Computed values

Within r2SCAN, the Cu-Zn-Al compound Cu$_5$Zn$_4$Al in No. 164 is found to have a total magnetic moment per formula unit of 0.00 Bohr magnetons.
Within r²SCAN+rVV10, A15 Mo$_3$Be is found to have a total magnetic moment per formula unit of 0.00 μB.
the lanthanum manganese tin sulfide La$_6$MnSn$_2$S$_{14}$ in No. 143 was studied in r2SCAN, where its total spin moment equals 5.00 μB per formula unit.
Li$_2$MnSbO$_4$ in No. 31 was studied in PBE+U (remark: another spin order may be lower), where its total spin moment equals 4.22 μB/formula unit.
Within r²SCAN+rVV10, Sc2SbSe2 in R-3m is found to have a magnetic moment of 0.00 μB/formula unit.
Within HSE06, the lead tungsten oxide Pb$_3$WO$_6$ in No. 146 is found to have a net magnetic moment of 0.00 μB per formula unit.
C$_{45}$H$_{27}$EuO$_6$ in No. 1 was studied in r²SCAN+rVV10, where its total magnetic moment per formula unit equals 6.03 μB.
Within r2SCAN, SnIrI5 in P21 is found to have a total spin moment per formula unit of 0.00 μB.